First-principles data

crystal	symmetry	functional	remark	result
BiCoO(PO4)	P21/c	r2SCAN+U and HSE06	-	wavenumber of the most intense infrared band 1022 cm^-1; integrated intensity of the strongest infrared absorption band 1073 km/mol; total IR intensity 6456 km/mol; max. polar LO freq. 1117 cm^-1
AgCdCuS4Si	I-4	DFT-r2SCAN	-	CBM effective mass 0.23 m₀
Cr2Ir3V	Cmmm	DFT-r2SCAN	-	calculated VBM–CBM gap 0.00 eV
Sc3Rh4Ga2	P-3m1	DFT-r2SCAN	metallic, and in good metals electrons carry most of the heat	Pugh's ratio B/G 2.21; longitudinal acoustic velocity 5.30 km s⁻¹; shear sound velocity 2.82 km s⁻¹; Debye-averaged speed of sound 3.15 km s⁻¹; Debye temperature (ΘD) 375 K; κL,min 0.97 W/(m·K)